| Formula | Space group | Functional | Result |
|---|---|---|---|
| LaPtInGa2 | F222 | DFT (PBEsol) | conventional cell volume 406.6 Å³; number of formula units Z 4 |
| NaFe2F6 | P42/mnm | PBE+U | conventional cell volume (18 atoms) 233.1 Å³ |
| YCuTeS | P21/c | r2SCAN+rVV10 | conventional cell volume 341.9 Å³; number of formula units Z 4 |
| Ca23GaZr4O32 | Cm | r2SCAN0 | conventional cell volume (120 atoms) 1726 Å³; volume per atom 14.38 Å³ |
| RbNI | P21/c | r2SCAN+rVV10 | conventional cell volume 540.6 Å³; number of atoms in the cell 12; volume per atom 45.05 Å³ |
| KCoO2 | P4/nmm | r2SCAN+U+rVV10 | conventional cell volume (8 atoms) 112.4 Å³ |
| Sc3Au5 | P4/mmm | DFT (r2SCAN) | conventional cell volume (8 atoms) 148.7 Å³ |
| Cd4Hg2S3Te3 | Cm | Stillinger-Weber (force field) | conventional cell volume (Z = 2) 698.3 Å³ |
| Co2NiRuSi8 | Pmm2 | DFT (r2SCAN) | conventional cell volume (12 atoms) 158.2 Å³ |
| Sr4CoCuAg2N2 | I4/mmm | DFT (PBEsol) | conventional cell volume (Z = 2) 414.7 Å³ |
| Sr2RuSnO6 | C2/m | SevenNet-l3i5 (machine-learned potential) | conventional cell volume (20 atoms) 265.4 Å³ |
| cesium telluride (Cs2Te) | Pnma | r2SCAN+rVV10 | conventional cell volume (12 atoms) 582.5 Å³; volume per atom 48.54 Å³ |